Simulation summary

crystal & space group & functional & result \\
\hline
Rh6GaSn & Cmmm & PBEsol & unit cell volume (16 atoms) 227.9 Å³ \\
SiO$_2$ (silicon(IV) oxide) & #33 & PET-MAD-S 1.6 (machine-learned potential) & unit cell volume 175.7 Å³; number of atoms in the cell 12; volume per atom 14.64 Å³ \\
BaAl$_2$SnO$_6$ & #121 & r2SCAN & unit cell volume 218.8 Å³; number of atoms in the cell 20 \\
B20 RuGe & - & SCAN & unit cell volume 112.7 Å³; number of atoms in the cell 8; volume per atom 14.09 Å³ \\